First-principles data

| Compound | Symmetry | System | Method | Result |
|---|---|---|---|---|
| Sr5Sb2OS | No. 123 | - | HSE06 | calculated least direct gap 1.59 eV; calculated band gap with spin-orbit coupling 1.39 eV; calculated least direct gap with spin-orbit coupling 1.39 eV |
| K3As2Br6Cl3 | No. 164 | - | r2SCAN+rVV10 | field gradient Vzz (As) -3.22 ×10²¹ V/m²; field gradient's asymmetry (As) 0.00; quadrupole coupling size (As) 24.2 MHz; highest NQR line (As) 12.1 MHz; field gradient Vzz (Br) 40.2 ×10²¹ V/m²; field gradient's asymmetry (Br) 0.03 |
| SnHg3S4 | P-43m | +2% biaxial strain in the (001) plane, other dimensions held | HSE06 | calculated band gap 1.01 eV |
| Sn3GeSe4 | No. 6 | - | r2SCAN+rVV10 and r2SCAN | mean longitudinal polar phonon 22 meV |